r2SCAN predicts that Fe₂PtGa in F4̄3m has a cell volume of 212.2 Å³, a number of formula units Z of 4 and a volume per atom of 13.26 Å³. PBEsol gives Sr2HfPbO6 in P4/mmm a volume of the conventional unit cell of 143.8 Å³, a number of atoms in the cell of 10 and a volume per atom of 14.38 Å³. PBEsol gives Cs₃GaCl₆ in Fm3̄m a unit cell volume (40 atoms) of 1353 Å³. mBEEF predicts that Ti₃Cu₂ in I4/mmm has a cell volume (Z = 2) of 146.2 Å³. r2SCAN+rVV10 predicts that BaB₂ZrS₃O₃ in P1 has a volume of the unit cell of 175.3 Å³ and a number of atoms in the cell of 10. rigid-ion Morse (force field) gives Ba₂GeO₄ in Pnma a cell volume (28 atoms) of 491.0 Å³. PBE gives Pb₂O₃ in P2₁/c a cell volume V of 324.0 Å³ and a number of formula units Z of 4. GAM gives ScHfN₂ in P6₃/mmc a cell volume V of 94.48 Å³, a number of formula units Z of 2 and a volume per atom of 11.81 Å³. PET-MAD-S 1.6 (machine-learned potential) predicts that Mg₂LaYSc₂Pt₄ in C222 has a unit cell volume (20 atoms) of 425.2 Å³. r2SCAN predicts that Ta3N2 in P63/mmc has a cell volume V (10 atoms) of 124.2 Å³. SevenNet-l3i5 (machine-learned potential) predicts that Pr₃ZnC in Pm3̄m has a unit cell volume (Z = 1) of 135.1 Å³ and a volume per atom of 27.03 Å³. PBE gives Cu4SiCO6 in C2 a conventional cell volume of 355.4 Å³, a number of formula units Z of 2 and a volume per atom of 14.81 Å³. PBEsol gives Mn2ZrPbO6 in R3 a volume of the conventional unit cell (hexagonal axes, 30 atoms) of 351.8 Å³. r2SCAN+rVV10 predicts that GdIn₁₅Te₈Se₁₆ in Cm has a unit cell volume (Z = 2) of 2731 Å³. PBEsol predicts that Ti₂CSn in C2/m has a unit-cell volume (Z = 2) of 117.7 Å³. PET-MAD-S 1.6 (machine-learned potential) predicts that Zn6Se5Te in P3m1 has a unit cell volume (12 atoms) of 284.5 Å³. PET-OMat-S (machine-learned potential) predicts that Lu₂ScNb in Pmm2 has a conventional cell volume of 98.05 Å³ and a number of atoms in the cell of 4. PET-OMat-S (machine-learned potential) gives TiVWFeCo8 in Cm a unit cell volume of 272.5 Å³, a number of atoms in the cell of 24 and a volume per atom of 11.35 Å³. r2SCAN gives W4Ga in Cmme a cell volume V (20 atoms) of 318.0 Å³. r2SCAN predicts that BaTc₄Sb₁₂ in Im3̄ has a conventional cell volume (34 atoms) of 861.6 Å³. PBEsol predicts that Li₂RhScO₄ in P3̄m1 has a volume of the unit cell (8 atoms) of 95.77 Å³. r2SCAN gives KCu₆Se₂ in P4/mmm a cell volume V of 151.7 Å³, a number of atoms in the cell of 9 and a volume per atom of 16.85 Å³. r2SCAN gives Na₂TaVS₄ in P6̄m2 (remark: doubtful: the cell isn't fully relaxed) a cell volume (Z = 1) of 136.3 Å³. AM05 predicts that In2O3 in P3121 has a unit cell volume (15 atoms) of 188.2 Å³ and a volume per atom of 12.55 Å³. HSE06+D3 predicts that NaCl-type SnSe has a conventional cell volume (8 atoms) of 205.8 Å³. HSE06 gives Hf₃C₂N in P3̄m1 a volume of the unit cell (Z = 1) of 73.28 Å³ and a volume per atom of 12.21 Å³. SevenNet-0 (machine-learned potential) predicts that MgSnP in P4/nmm has a cell volume V (Z = 2) of 162.3 Å³. r2SCAN predicts that LaSeS in P2₁/c has a unit cell volume of 295.6 Å³ and a number of formula units Z of 4. OFR2 gives Cu₂TlAlS₄ in I4̄ a unit cell volume of 319.6 Å³, a number of formula units Z of 2 and a volume per atom of 19.97 Å³. r2SCAN+SOC predicts that TaNbRu in I4mm has a cell volume V of 99.03 Å³ and a number of atoms in the cell of 6. B1WC predicts that SrCaSSe in R3m has a unit cell volume (hexagonal axes, 12 atoms) of 311.8 Å³. PBE gives rock-salt HfN a unit cell volume (8 atoms) of 94.14 Å³.